Calculated properties

Formula & Method & Remark & Result \\
\hline
P-4m2 Ga2AsP(001) [zincblende (100)]/P-3m1 SrMg2Sb2(0001) junction & r2SCAN+rVV10 & - & work of separation 1.02 J/m²; shortest distance across 2.51 Å; interface dipole 0.95 eV \\
Cmcm TaB(010) on Cmc21 ZrGeTe4(010) & r2SCAN+rVV10 & this method failed a lab check: work of separation & work of separation 2.44 J/m² \\
Au(111) on LaOBr(001) (matlockite structure) & r2SCAN+rVV10 & this method failed a lab check: a work of adhesion's change between two substrates & work of separation 0.380 J/m²; work of adhesion (at most twice the metal's surface energy) 0.383 J/m²; contact angle 133 degrees \\
Pd(001)/MoO2(100) (tugarinovite structure) & r2SCAN+rVV10 & - & work of separation 1.81 J/m²; work of adhesion (at most twice the metal's surface energy) 1.81 J/m²; contact angle 98 degrees; spacing 1.74 Å \\
P2_13 RhSi(110)/P2_1/c La2SiO5(010) junction & r2SCAN+rVV10 & this method failed a lab check: work of separation & work of separation 1.09 J/m² \\
I41md TaAs(101) on I41/amd ScPO4(100) & r2SCAN+rVV10 & this method failed a lab check: work of separation & work of separation 1.19 J/m² \\
P42/mnm MgF2(110) on F-43m NbRuSb(110) & r2SCAN+rVV10 & - & work of separation 0.55 J/m²; shortest distance across 2.23 Å; interface dipole 0.10 eV \\
P6_3/mmc Ru(0001)/P6_3/mmc Os(0001) junction, fit 4 & r2SCAN+rVV10 & - & work of separation 5.44 J/m²; shortest distance across 2.50 Å; contact potential -0.369 eV \\
Fm-3m PrH2(111)/P2_13 RuSi(100) junction & r2SCAN+rVV10 & this method failed a lab check: work of separation & work of separation 2.70 J/m² \\
P6_3/mmc InSe(0001)/Cmcm AgCuS(100) junction & r2SCAN+rVV10 & - & work of separation 0.266 J/m²; shortest distance across 3.25 Å; interface dipole -0.181 eV \\
R-3c Ga2O3(01-12)/Pca2_1 ZrO2(100) junction & r2SCAN+rVV10 & - & work of separation 2.32 J/m²; shortest distance across 1.90 Å; interface dipole 0.0304 eV \\
P-6m2 NbN(10-10) on Fm-3m Cu(111), fit 4 & r2SCAN+rVV10 & - & work of separation 2.30 J/m²; shortest distance across 1.97 Å; contact potential 0.477 eV \\
P6_3mc MoN(11-20)/P6_3/mmc Ru(10-11) junction & r2SCAN+rVV10 & - & work of separation 5.01 J/m²; shortest distance across 2.04 Å; contact potential -0.95 eV \\
Pm-3m BaMoO3(110)/Pnma LaScO3(100) junction & r2SCAN+rVV10 & this method failed a lab check: work of separation & work of separation 2.96 J/m² \\
I-42d CuGaSe2(110) on P4/nmm SnO(001) & r2SCAN+rVV10 & - & work of separation 0.41 J/m²; shortest distance across 2.58 Å; interface dipole 0.92 eV \\
P6_3/mmc Na3P(0001)/F-43m InP(111)B junction & r2SCAN+rVV10 & - & work of separation 1.16 J/m²; shortest distance across 2.46 Å; interface dipole -1.64 eV \\
I4_1/amd WB(001)/Fm-3m ZrO2(111) junction & r2SCAN+rVV10 & this method failed a lab check: work of separation & work of separation 1.60 J/m² \\
R-3m LiCoO2(0001)/P6_3/mmc WSe2(0001) junction & r2SCAN+rVV10 & - & work of separation 0.430 J/m²; shortest distance across 2.86 Å; interface dipole -1.43 eV \\
Fm-3m Cu(110) on Imma Zn2SnO4(100) [spinel (110)] & r2SCAN+rVV10 & this method failed a lab check: work of separation & work of separation 1.74 J/m² \\
P-3m1 SrMg2As2(0001)/P-3m1 CaMg2As2(0001) junction, fit 2 & r2SCAN+rVV10 & - & work of separation 1.63 J/m²; shortest distance across 2.71 Å; interface dipole -0.0524 eV \\
Immm RbO(001)/P-4m2 InGaAs2(100) [zincblende (110)] junction & r2SCAN+rVV10 & - & work of separation 0.41 J/m²; shortest distance across 3.59 Å; interface dipole -2.91 eV \\
Cmc2_1 SrBi2Ta2O9(100)/Pa-3 FeS2(100) junction & r2SCAN+rVV10 & - & work of separation 1.72 J/m²; shortest distance across 2.05 Å; interface dipole 0.78 eV \\
Pnma Cr3C2(101)/P4_2/mnm GeO2(110) junction & r2SCAN+rVV10 & this method failed a lab check: work of separation & work of separation 2.18 J/m² \\
P21 HfZrO4(102) [ferroelectric hafnia (210)] on I-42d CuAlS2(101) & r2SCAN+rVV10 & - & work of separation 1.36 J/m²; shortest distance across 1.79 Å; interface dipole -2.05 eV \\
F-43m GaN(110)/Fd-3m ZnAl2O4(110) junction & r2SCAN+rVV10 & - & work of separation 1.78 J/m²; shortest distance across 1.83 Å; interface dipole -0.348 eV \\
Cmme Pb2OClF(111)/Fd-3m Si(110) junction, fit 2 & r2SCAN+rVV10 & - & work of separation 1.18 J/m²; shortest distance across 1.64 Å; interface dipole -0.462 eV \\
P6_3/mmc V2AlC(0001)/Fm-3m BaO(100) junction & r2SCAN+rVV10 & this method failed a lab check: work of separation & work of separation 1.09 J/m² \\
P4/mmm PdHg(111)/I4_1/amd WB(112) junction & r2SCAN+rVV10 & - & work of separation 2.80 J/m²; shortest distance across 2.17 Å; contact potential -0.31 eV \\
P-4m2 InGaP2(112) [zincblende (110)]/Pm-3m CsCl(110) junction, fit 2 & r2SCAN+rVV10 & - & work of separation 0.390 J/m²; shortest distance across 2.70 Å; interface dipole 2.23 eV \\
P6/mmm TaB2(10-11)/R-3c Cr2O3(0001) junction & r2SCAN+rVV10 & this method failed a lab check: work of separation & work of separation 1.32 J/m² \\
Ni(111)/LiF(001) (rock salt structure) & r2SCAN+rVV10 & this method failed a lab check: a work of adhesion's change between two substrates & work of separation 0.400 J/m²; work of adhesion (at most twice the metal's surface energy) 0.404 J/m²; contact angle 147 degrees \\
Pm-3m Ti3AlC(110)/P-3m1 SrMg2N2(10-11) junction & r2SCAN+rVV10 & this method failed a lab check: work of separation & work of separation 2.05 J/m² \\